Computed values

When K3Al2(PO4)3 [Pna21] is calculated with HSE06, the calculated energy band gap is 6.39 eV.
We ran HSE06 on the Zr-Ni-Cu compound Zr4NiCu [I422] and found that its calculated energy band gap is 0.00 eV.
When KTlTcCl6 (potassium thallium technetium chloride) [P-31c] is calculated with HSE06, the calculated energy band gap is 2.82 eV.
When CoCrN2 (cobalt chromium nitride) [I-42d] is calculated with HSE06, the calculated energy band gap is 0.00 eV.
We ran HSE06 on LaNiRhP2 (lanthanum nickel rhodium phosphide) [P4/nmm] and found that its calculated energy band gap is 0.00 eV.
When Ag3IrBr7 [Cm] is calculated with HSE06, the calculated energy band gap is 0.12 eV.
When CsAgAc2F8 (cesium silver actinium fluoride) [P2/m] is calculated with HSE06, the calculated energy band gap is 5.10 eV.
We ran HSE06 on Tl2Mn3F8 (thallium manganese fluoride) [C2/m] and found that its calculated energy band gap is 4.24 eV.
We ran optB88-vdW on SrGeP2 [I-42d] and found that its calculated energy band gap is 0.70 eV.
We ran HSE06 on Cs3MgMn2Cl9 (cesium magnesium manganese chloride) [R3m] and found that its calculated energy band gap is 5.38 eV.
We ran HSE06 on ordered Mg0.25Zn0.75Co [P4/mmm] and found that its calculated energy band gap is 0.00 eV.
When the (11-20) TlMnAsI6 surface [P312] (3.7 Å thick film) is calculated with PBEsol+DMFT, the calculated energy band gap is 1.86 eV.